[r2SCAN] MoAl (space group P4/nmm), no spin: mass density = 6.70 g/cm3, atomisation energy per atom = 4.86 eV per atom, density of states at the Fermi level = 0.426 per eV per atom
[r²SCAN+rVV10] α-SSn (space group Pnma, orthorhombic): rigidity modulus = 22 GPa, Young's modulus = 54 GPa [experiment: shear modulus = 14.5 GPa (ultrasonic pulse echo), Young's modulus = 39.6 GPa (ultrasonic pulse echo)]
[r2SCAN] ordered In0.5Ga0.5F2 (space group C2/c, monoclinic): hull distance = 0.0 meV atom⁻¹, atomisation energy per atom = 4.02 eV per atom, mass density = 5.07 g/cm3
[r2SCAN] TmNi4Cd (space group F-43m), (100) surface, ending in half a plane of Tm over 2 Ni: average surface stress (fxx + fyy)/2 (positive in tension) = 1.6 N/m